First-principles data

InTaO4 (indium tantalate) in Cmcm / optB88-vdW / unit cell volume: 362.6 Å³ / number of formula units Z: 4
Y3NiZn2Al3 in P-62m / r2SCAN / unit cell volume: 175.3 Å³ / number of formula units Z: 1 / volume per atom: 19.48 Å³
P2S3 in P2/c / r²SCAN+rVV10 / unit cell volume: 920.4 Å³ / number of atoms in the cell: 40
L12 AuAg3 in Pm-3m / MACE-MPA-0 (machine-learned potential) / unit cell volume: 71.85 Å³ / number of formula units Z: 1
InB3N4 in Imm2 / PET-OMat-S+D3(BJ) (machine-learned potential) / unit cell volume (Z = 2): 185.5 Å³ / volume per atom: 11.59 Å³
YPdBi2 in P4/nmm / r2SCAN / unit cell volume (Z = 2): 202.8 Å³
Ge2Bi2Te3Se3 in Cm / SCAN+rVV10 / unit cell volume (20 atoms): 620.4 Å³
Ba2B3S6Cl in P-6 / HSE06 / unit cell volume (Z = 2): 690.2 Å³
MnFeIn4O8 in F-43m / PBEsol (remark: not the ground state) / unit cell volume: 726.5 Å³ / number of atoms in the cell: 56
Cd2P2O7 (cadmium pyrophosphate) in C2/m / PBE / unit cell volume: 285.4 Å³ / number of formula units Z: 2
C3H9ClSi in P21/m / r²SCAN+D3(BJ) / unit cell volume (28 atoms): 303.6 Å³
CdSeO4 (cadmium selenate) in Pmn21 / MACE-MPA-0 (machine-learned potential) / unit cell volume: 171.4 Å³ / number of formula units Z: 2 / volume per atom: 14.29 Å³
Ti4TaRh3 in P4/mmm / SG4 / unit cell volume (Z = 1): 120.7 Å³
NbRu3 in P63/mmc / HSEsol+SOC / unit cell volume: 112.0 Å³ / number of formula units Z: 2
Ba2Bi2S5 in C2/m / AM05 / unit cell volume: 546.3 Å³ / number of atoms in the cell: 18
In2Al3As4P in I-4m2 / PET-MAD-S 1.6 (machine-learned potential) / unit cell volume: 489.2 Å³ / number of formula units Z: 2
Pb3CdCl8 in R-3m / vdW-DF3-opt2 / unit cell volume (hexagonal axes, Z = 3): 1040 Å³
AuHg2BSe2S2 in Pmn21 / r²SCANh / unit cell volume: 359.4 Å³ / number of formula units Z: 2
CaRhAl4As2 in R-3m / r2SCAN / unit cell volume (hexagonal axes): 477.4 Å³ / number of formula units Z: 3 / volume per atom: 19.89 Å³
CSe2 (carbon diselenide) in Pa-3 / rev-vdW-DF2 / unit cell volume (Z = 4): 204.1 Å³ / volume per atom: 17.01 Å³
Ti4CrMnInAl in R3m / r2SCAN / unit cell volume (hexagonal axes, 24 atoms): 400.3 Å³ / volume per atom: 16.68 Å³
Mn4FeCo7Si4 in Pmm2 / r2SCAN / unit cell volume: 176.6 Å³ / number of atoms in the cell: 16 / volume per atom: 11.04 Å³
Rh4Cu2In2BC in I4/mmm / HSE12 / unit cell volume: 265.1 Å³ / number of atoms in the cell: 20 / volume per atom: 13.26 Å³
CaF2 (calcium fluoride) in Pnma / r²SCAN+D4 / unit cell volume: 146.3 Å³ / number of atoms in the cell: 12